With r2SCAN, we obtain for K$_{3}$Lu(PO$_{4}$)$_{2}$ in No. 11 a density-of-states mass of conduction electrons of 0.49 mₑ, a conduction band effective density of states N$_{c}$ at room temperature of 8.7e+18 cm⁻³, a gap to the next-higher conduction band of 0.77 eV, a hole effective mass of 16 mₑ, a m$_{dh}$* of 13 mₑ and an effective density of states at the valence band edge at room temperature of 1.2e+21 cm⁻³.
With r2SCAN, we obtain for Ga$_{2}$GeO$_{4}$ in No. 40 a density-of-states mass of conduction electrons of 2.2 mₑ, a conduction band effective density of states N$_{c}$ at room temperature of 8e+19 cm⁻³, a gap to the next-higher conduction band of 0.06 eV, a hole effective mass of 3.1 mₑ, a m$_{dh}$* of 5.5 mₑ and an effective density of states at the valence band edge at room temperature of 3.2e+20 cm⁻³.
Calculations on Rb$_{2}$CuRhF$_{6}$ in No. 225 with r2SCAN yield a density-of-states mass of conduction electrons of 3.0 mₑ, a conduction band effective density of states N$_{c}$ at room temperature of 1.3e+20 cm⁻³, a gap to the next-higher conduction band of 1.00 eV, a hole effective mass of 1.4 mₑ, a m$_{dh}$* of 14 mₑ and an effective density of states at the valence band edge at room temperature of 1.4e+21 cm⁻³.
Calculations on K3EuSi3O8(OH)2 in Pnma with r2SCAN yield a density-of-states mass of conduction electrons of 8.0 mₑ, a conduction band effective density of states N$_{c}$ at room temperature of 5.7e+20 cm⁻³, an energy offset of the next same-spin conduction band of 0.00 eV, a separation between the spin-up and spin-down conduction band minima of 3.78 eV, a hole effective mass of 12 mₑ and a m$_{dh}$* of 8.0 mₑ.
With r2SCAN, we obtain for Re$_{2}$P$_{5}$ in No. 2 a density-of-states mass of conduction electrons of 3.7 mₑ, a conduction band effective density of states N$_{c}$ at room temperature of 1.8e+20 cm⁻³, a gap to the next-higher conduction band of 0.13 eV, a hole effective mass of 0.89 mₑ, a m$_{dh}$* of 0.86 mₑ and an effective density of states at the valence band edge at room temperature of 2e+19 cm⁻³.
With r2SCAN, we obtain for Li$_{4}$SmEr$_{3}$Se$_{8}$ in No. 166 a density-of-states mass of conduction electrons of 0.95 mₑ, a conduction band effective density of states N$_{c}$ at room temperature of 2.3e+19 cm⁻³, a gap to the next-higher conduction band of 0.00 eV, a hole effective mass of 0.77 mₑ, a m$_{dh}$* of 2.2 mₑ and an effective density of states at the valence band edge at room temperature of 8e+19 cm⁻³.
Calculations on C$_{4}$H$_{4}$N$_{2}$NiO$_{10}$V$_{4}$ in No. 63 with r²SCAN+rVV10 yield a density-of-states mass of conduction electrons of 5.0 mₑ, a conduction band effective density of states N$_{c}$ at room temperature of 2.8e+20 cm⁻³, an energy offset of the next same-spin conduction band of 0.00 eV, a separation between the spin-up and spin-down conduction band minima of 0.18 eV, a hole effective mass of 4.5 mₑ and a m$_{dh}$* of 7.0 mₑ.
Calculations on alpha-Sr$_{2}$P$_{2}$O$_{7}$ with r2SCAN yield a density-of-states mass of conduction electrons of 0.52 mₑ, a conduction band effective density of states N$_{c}$ at room temperature of 9.5e+18 cm⁻³, a gap to the next-higher conduction band of 0.69 eV, a hole effective mass of 3.1 mₑ, a m$_{dh}$* of 5.1 mₑ and an effective density of states at the valence band edge at room temperature of 2.9e+20 cm⁻³.
With r²SCAN+U, we obtain for CuCo$_{3}$(PO$_{4}$)$_{4}$ in No. 6 a density-of-states mass of conduction electrons of 3.0 mₑ, a conduction band effective density of states N$_{c}$ at room temperature of 1.3e+20 cm⁻³, an energy offset of the next same-spin conduction band of 0.46 eV, a hole effective mass of 7.1 mₑ, a m$_{dh}$* of 10 mₑ and an effective density of states at the valence band edge at room temperature of 8.4e+20 cm⁻³.
Calculations on SrReO4Cl in C2/m with r2SCAN yield a density-of-states mass of conduction electrons of 2.8 mₑ, a conduction band effective density of states N$_{c}$ at room temperature of 1.2e+20 cm⁻³, a gap to the next-higher conduction band of 0.09 eV, a hole effective mass of 2.3 mₑ, a m$_{dh}$* of 11 mₑ and an effective density of states at the valence band edge at room temperature of 9.2e+20 cm⁻³.
With r²SCAN+rVV10, we obtain for Sr$_{2}$CdBiSb in No. 36 a density-of-states mass of conduction electrons of 0.093 mₑ, a conduction band effective density of states N$_{c}$ at room temperature of 7.1e+17 cm⁻³, a gap to the next-higher conduction band of 0.52 eV, a hole effective mass of 0.36 mₑ, a m$_{dh}$* of 0.44 mₑ and an effective density of states at the valence band edge at room temperature of 7.3e+18 cm⁻³.
Calculations on Cd$_{3}$PtO$_{2}$(BO$_{3}$)$_{2}$ in No. 12 with r2SCAN yield a density-of-states mass of conduction electrons of 9.5 mₑ, a conduction band effective density of states N$_{c}$ at room temperature of 7.3e+20 cm⁻³, a gap to the next-higher conduction band of 1.09 eV, a hole effective mass of 3.1 mₑ, a m$_{dh}$* of 4.5 mₑ and an effective density of states at the valence band edge at room temperature of 2.4e+20 cm⁻³.
Calculations on Ac$_{3}$CrN$_{5}$ in No. 140 with r2SCAN yield a density-of-states mass of conduction electrons of 1.9 mₑ, a conduction band effective density of states N$_{c}$ at room temperature of 6.6e+19 cm⁻³, a gap to the next-higher conduction band of 0.37 eV, a hole effective mass of 0.82 mₑ, a m$_{dh}$* of 3.2 mₑ and an effective density of states at the valence band edge at room temperature of 1.4e+20 cm⁻³.
With r²SCAN+U, we obtain for Ag$_{2}$NiScF$_{7}$ in No. 44 a density-of-states mass of conduction electrons of 0.60 mₑ, a conduction band effective density of states N$_{c}$ at room temperature of 1.2e+19 cm⁻³, an energy offset of the next same-spin conduction band of 1.76 eV, a hole effective mass of 17 mₑ, a m$_{dh}$* of 12 mₑ and an effective density of states at the valence band edge at room temperature of 1.1e+21 cm⁻³.
With r2SCAN, we obtain for Ba$_{7}$Ge(BO$_{3}$)$_{6}$ in No. 148 a density-of-states mass of conduction electrons of 0.63 mₑ, a conduction band effective density of states N$_{c}$ at room temperature of 1.3e+19 cm⁻³, a gap to the next-higher conduction band of 1.04 eV, a hole effective mass of 12 mₑ, a m$_{dh}$* of 16 mₑ and an effective density of states at the valence band edge at room temperature of 1.6e+21 cm⁻³.
With r²SCAN+rVV10, we obtain for SnBr$_{2}$ in No. 176 a density-of-states mass of conduction electrons of 1.3 mₑ, a conduction band effective density of states N$_{c}$ at room temperature of 3.6e+19 cm⁻³, a gap to the next-higher conduction band of 0.03 eV, a hole effective mass of 2.5 mₑ, a m$_{dh}$* of 5.3 mₑ and an effective density of states at the valence band edge at room temperature of 3.1e+20 cm⁻³.